Simulation summary

DFT (r2SCAN) gives LaYNi10 (Pmmm) a resistivity times mean free path along worst axis of 14.7 ×10⁻¹⁶ Ω m² and a spin polarisation of current of 9 %. DFT (r2SCAN) predicts that Mn2Cu3Ge (P63/mmc) has a resistivity times mean free path along worst axis of 22.5 ×10⁻¹⁶ Ω m². DFT (r2SCAN) predicts that LaIrCd (Cmcm) has a resistivity times mean free path along worst axis of 44.1 ×10⁻¹⁶ Ω m². DFT (r2SCAN) gives La2Au9Zn3 (C222) a resistivity times mean free path along worst axis of 21.1 ×10⁻¹⁶ Ω m². DFT (r2SCAN) predicts that Ti6FeSi2 (P-62m) has a resistivity times mean free path along worst axis of 25.4 ×10⁻¹⁶ Ω m². DFT (r2SCAN) gives Zr5Ga2Bi2 (Cmce) a resistivity times mean free path along worst axis of 33.9 ×10⁻¹⁶ Ω m². DFT (r2SCAN) gives CaPd2Ag (P4/mmm) a resistivity times mean free path along worst axis of 16.3 ×10⁻¹⁶ Ω m². DFT (r2SCAN) gives CaCoPt2Si2 (Cmmm) a resistivity times mean free path along worst axis of 28.6 ×10⁻¹⁶ Ω m².